DFT results

LDA run on monoclinic ordered Cd₀.₂Zn₀.₈Se₀.₆Te₀.₄ (space group Cm, no. 8) (remark: doubtful) finished: mh* (harmonic average over directions) = 0.161 m_0
r²SCAN run on rhombohedral Sc₆MoO₁₂ (space group R-3, no. 148) (remark: doubtful) finished: mh* (harmonic average over directions) = 1.120 m_0
r2SCAN+D3(BJ)-ATM+SOC run on orthorhombic Fr₂Se₃ (space group Cmc2₁, no. 36) finished: mh* (harmonic average over directions) = 2.261 m_0
HLE16 run on KBa2TaO5 (space group Immm) (remark: doubtful) finished: mh* (harmonic average over directions) = 4.868 m_0
r2SCAN+D3(BJ) run on C12H4N2Se2 (space group P-1) (remark: doubtful) finished: mh* (harmonic average over directions) = 2.995 m_0
LDA run on trigonal GaAl₂As₃ (space group P31m, no. 157) finished: mh* (harmonic average over directions) = 0.206 m_0
LDA run on rhombohedral Li₄NCl (space group R-3m, no. 166), -1% biaxial strain in the (0001) plane (remark: doubtful) finished: mh* (harmonic average over directions) = 0.960 m_0
r²SCAN run on rhombohedral Al₃B₂P₃As₂ (space group R3m, no. 160) finished: mh* (harmonic average over directions) = 0.349 m_0
AM05+U run on monoclinic CdBe₃S₂Te₂ (space group Pm, no. 6) finished: mh* (harmonic average over directions) = 0.320 m_0
r2SCAN+D3(BJ) run on rhombohedral HfZr₂S₃Se₃ (space group R3, no. 146), -1.5% uniaxial strain along [11-20] finished: mh* (harmonic average over directions) = 0.321 m_0, strain energy Es = 2.206 meV/atom, tension-positive uniaxial stress = -1.906 GPa
r²SCAN run on monoclinic Ca₂MoO₅ (space group C2, no. 5) (remark: doubtful) finished: mh* (harmonic average over directions) = 2.460 m_0
GGA-PBEsol run on rhombohedral LiYTi₂O₆ (space group R3, no. 146), -0.5% uniaxial strain along [11-20] (remark: doubtful) finished: mh* (harmonic average over directions) = 6.235 m_0
GGA-PBEsol run on LaY3Ge2Mo2O16 (space group C2), +1.5% biaxial strain in the (010) plane (remark: doubtful) finished: mh* (harmonic average over directions) = 3.847 m_0
GGA-PBEsol run on orthorhombic Pb₂Ga₂O₅ (space group Ima2, no. 46) finished: mh* (harmonic average over directions) = 0.653 m_0, modulus of rigidity (Hill average) = 41.90 GPa, VRH Young's modulus = 112.6 GPa, Γ-point frequency of the computational cell's topmost phonon branch = 768.0 cm^-1, polycrystalline Poisson's ratio ν (Hill average) = 0.344, speed of sound (longitudinal, polycrystalline) = 4.516 km s⁻¹
GGA-PBEsol run on rhombohedral Sc₆WO₁₂ (space group R-3, no. 148), -2% uniaxial strain along [1-100] finished: mh* (harmonic average over directions) = 1.117 m_0, strain energy Es = 2.565 meV/atom, tension-positive uniaxial stress = -3.466 GPa
vdW-DF-cx run on YScIn2N4 (space group R3m) finished: mh* (harmonic average over directions) = 0.421 m_0
GGA-PBEsol run on orthorhombic Ba₂Ga₂O₅ (space group Ima2, no. 46), on the lattice of Ba2In2O5 (remark: doubtful) finished: mh* (harmonic average over directions) = 2.311 m_0
vdW-DF3-opt2 run on AsSI (space group C2/m) finished: mh* (harmonic average over directions) = 0.488 m_0
GGA-PBEsol run on trigonal RbPtO₆I (space group P312, no. 149) (remark: doubtful) finished: mh* (harmonic average over directions) = 6.984 m_0
GGA-PBEsol run on tetragonal Cd₃WN₄ (space group I-42m, no. 121) (remark: doubtful) finished: mh* (harmonic average over directions) = 0.843 m_0
SCAN run on monoclinic YAl₂BN₄ (space group P2/m, no. 10) finished: mh* (harmonic average over directions) = 0.460 m_0
r2SCAN+D4+SOC run on monoclinic ordered Cs₁.₅Rb₀.₅AgP (space group Pm, no. 6) finished: mh* (harmonic average over directions) = 1.353 m_0
HSE06 run on tetragonal CsBaSb (space group P4/nmm, no. 129) (remark: doubtful) finished: mh* (harmonic average over directions) = 1.031 m_0
WC+SOC run on trigonal CaAg₂S₂ (space group P-3m1, no. 164), at 10 GPa finished: mh* (harmonic average over directions) = 0.381 m_0
rev-vdW-DF2 run on hexagonal Bi₂Ge₃O₉ (space group P6₃/m, no. 176), -1.2% biaxial strain in the (11-20) plane finished: mh* (harmonic average over directions) = 1.424 m_0, strain energy Es = 1.912 meV/atom, half-trace of the in-plane stress tensor (compression negative) = -1.428 GPa
r²SCAN run on tetragonal germanium diselenide (space group P4₁2₁2, no. 92), +1.5% shear strain between [100] and [001] finished: mh* (harmonic average over directions) = 0.674 m_0, optical transition energy (median) = 4.759 eV, strain energy Es = 0.450 meV/atom, shear stress = 0.334 GPa
HISS run on monoclinic manganese gallate (space group C2/m, no. 12) (remark: not the ground state) finished: mh* (harmonic average over directions) = 1.254 m_0, maximum atom-resolved spin moment = 4.461 μB; vs lab value: MnGa2O4 (spinel, Fd-3m): ordered moment 3.6 μB (for Mn, Mn2+ on tetrahedral A sites, neutron diffraction)
BEEF-vdW run on tetragonal ordered SrSe₀.₈Te₀.₂ (space group I4/m, no. 87) finished: mh* (harmonic average over directions) = 0.443 m_0
vdW-DF3-opt1 run on Ca2Sn3PbTe6 (space group C2) finished: mh* (harmonic average over directions) = 0.124 m_0
LDA run on monoclinic antimony trisulfide (space group P2₁/m, no. 11) finished: mh* (harmonic average over directions) = 0.326 m_0
rVV10 run on monoclinic C₂BiO₃ (space group C2/m, no. 12) finished: mh* (harmonic average over directions) = 0.683 m_0, modulus of rigidity (Hill average) = 19.03 GPa, VRH Young's modulus = 50.06 GPa, polycrystalline Poisson's ratio ν (Hill average) = 0.315
r²SCAN run on cubic ordered Rb₀.₂₅Li₁.₇₅O (space group P-43m, no. 215) finished: mh* (harmonic average over directions) = 2.345 m_0